{"compound": "Mg3PbSe2Te2", "space_group": "Fmm2", "method": "DFT (PBEsol)", "volume of the conventional unit cell [Å³]": 1016, "number of formula units Z": 4}
{"compound": "orthorhombic tridymite (SiO2)", "space_group": "C222_1", "method": "Vashishta (force field)", "cell volume (24 atoms) [Å³]": 344.7}